Computed values

crystal & space group & method & result \\
\hline
Ge$_{3}$C & P3m1 & GGA-PBEsol & cell volume V 138.0 Å³; number of atoms in the cell 8 \\
RhFe$_{3}$N & Pm-3m & MACE-MPA-0 (machine-learned potential) & unit cell volume 57.33 Å³; number of atoms in the cell 5 \\
In$_{2}$Mg$_{2}$Li & Cmcm & GGA-PBEsol & volume of the conventional unit cell (Z = 4) 426.4 Å³; volume per atom 21.32 Å³ \\
FeCo2Pt & Pmmm & GGA-PBEsol & unit cell volume (Z = 1) 47.66 Å³ \\